## Mg2Zn3(Br3)2(OH)8 (P-1)
r2SCAN+rVV10 with independent particles and HSE06's gap results
difference in optical absorption threshold between polarizations: 3.07 eV
high-frequency dielectric constant ε∞ in the independent-particle approximation: 4.87
maximum theoretical power conversion efficiency (PCE) of a solar absorber layer 500 nm thick: 13.1 %
absorption coefficient at 589 nm: 0.00 per μm